Calculated properties

Within r2SCAN0, F6 K1 Ta1 (space group R-3) is found to have a unit cell volume (hexagonal axes) of 358.1 Å³, a number of atoms in the cell of 24 and a volume per atom of 14.92 Å³.
Within DFT-r2SCAN, Ba2VS4 (space group P21/m) is found to have a unit cell volume (14 atoms) of 388.1 Å³.
Within DFT-r2SCAN, Ca1 La2 Pd1 (space group Cmcm) is found to have a unit cell volume (Z = 4) of 520.5 Å³.
MgV2Te4 (space group C2/m) was studied in DFT-HSE06, where its unit-cell volume equals 359.0 Å³, its number of atoms in the cell equals 14 and its volume per atom equals 25.64 Å³.
Bi2 Fe1 Ta6 (space group P-62m) was studied in DFT-PBEsol, where its volume of the unit cell (9 atoms) equals 165.7 Å³.
NaScAs2O7 (space group C2) was studied in DFT-r2SCAN, where its volume of the conventional unit cell (Z = 2) equals 287.3 Å³.
Al8 Co2 Pt1 Rh4 Ru1 (space group P2/m) was studied in PET-OMat-S (machine-learned potential), where its unit cell volume equals 211.2 Å³ and its number of atoms in the cell equals 16.
KAs4O6Cl (space group P6/mmm) was studied in PET-OMAD-S (machine-learned potential), where its unit cell volume equals 216.5 Å³, its number of atoms in the cell equals 12 and its volume per atom equals 18.04 Å³.
Within DFT-r2SCAN, K4InI3Br2 (space group C2/m) is found to have a cell volume V (20 atoms) of 821.4 Å³.
Within r2SCAN+rVV10, Co1 Ge1 Sr2 (space group R3m) is found to have a conventional cell volume (hexagonal axes) of 363.7 Å³, a number of formula units Z of 3 and a volume per atom of 30.30 Å³.
Cd1 S6 Zn5 (space group P3m1) was studied in DFT-PBE, where its unit cell volume equals 253.1 Å³ and its number of atoms in the cell equals 12.
Within DFT (LDA), Ge3S2Te (space group P-3m1) is found to have a volume of the conventional unit cell of 124.2 Å³ and a number of formula units Z of 1.
Mn1 O4 V1 (space group P2<sub>1</sub>/c) was studied in r2SCAN+rVV10, where its unit cell volume (12 atoms) equals 113.6 Å³ and its volume per atom equals 9.470 Å³.
IrCoAl2 (space group P4/mmm) was studied in DFT-PBEsol, where its volume of the unit cell (8 atoms) equals 98.90 Å³.
Ge1 Sn1 Te2 (space group R3m) was studied in rev-vdW-DF2, where its unit cell volume (hexagonal axes) equals 373.3 Å³ and its number of formula units Z equals 3.
Within r2SCAN+SOC, MgZnNI (space group R3m) is found to have a cell volume V (hexagonal axes, Z = 3) of 205.5 Å³.
Within DFT-PBEsol, Sr2PbO4 (space group P21/m) is found to have a cell volume V (Z = 2) of 258.9 Å³.
Within GFN1-xTB (tight binding), Hf1 Pt16 Zr1 (space group C2/m) is found to have a unit cell volume of 649.8 Å³ and a number of formula units Z of 2.
Au3 K1 S2 (space group C2/m) was studied in PET-MAD-S 1.6 (machine-learned potential), where its unit cell volume (24 atoms) equals 640.0 Å³ and its volume per atom equals 26.67 Å³.
Ge3 Pd3 Ta1 Ti2 (space group Amm2) was studied in PET-OMat-S (machine-learned potential), where its cell volume V (18 atoms) equals 286.9 Å³.
Within HISS, Ir2 Nb1 Ni4 Ta5 (space group I4/mmm) is found to have a cell volume of 349.3 Å³, a number of atoms in the cell of 24 and a volume per atom of 14.55 Å³.
Within DFT-HSE06, Ca4 Ga6 O14 (space group Cmc2<sub>1</sub>) is found to have a cell volume V of 1502 Å³ and a number of atoms in the cell of 96.
AlB2-type TiB<sub>2</sub> was studied in DFT-r2SCAN, where its volume of the unit cell equals 25.62 Å³ and its number of atoms in the cell equals 3.
B1 In1 P1 Sb1 (space group P222<sub>1</sub>) was studied in optPBE-vdW (remark: doubtful: it relaxed to a cell whose proportions differ from the given one's by over 8%), where its unit cell volume (Z = 2) equals 182.9 Å³.
Ge1 O4 Pt1 (space group Cmmm) was studied in optB86b-vdW, where its unit cell volume (Z = 2) equals 125.5 Å³ and its volume per atom equals 10.45 Å³.
Mn2NiO8 (space group P-3) was studied in rVV10, where its unit cell volume equals 144.7 Å³ and its number of formula units Z equals 1.
Within DFT-r2SCAN, As3 Ga2 In3 P2 (space group R3m) is found to have a cell volume (hexagonal axes, 30 atoms) of 753.7 Å³.
Within PET-OMat-S+D3(BJ) (machine-learned potential), Ca1 Cs1 Sb1 (space group P4/nmm) is found to have a cell volume (Z = 2) of 251.2 Å³.
Within SevenNet-l3i5+D3(BJ) (machine-learned potential), double perovskite Cs<sub>2</sub>AgAuCl<sub>6</sub> (space group I4/mmm) is found to have a cell volume V (Z = 2) of 590.7 Å³.
Within DFT-PBE, CsBaPt2 (space group Pmmn) is found to have a cell volume of 272.8 Å³ and a number of atoms in the cell of 8.
Within r2SCAN+rVV10, Pa1 S6 Tl5 (space group C2/m) is found to have a volume of the unit cell (Z = 2) of 638.4 Å³.
Within DFT (LDA), ordered SnS<sub>0.75</sub>Se<sub>0.25</sub> (space group Cmmm) is found to have a conventional cell volume (16 atoms) of 379.5 Å³.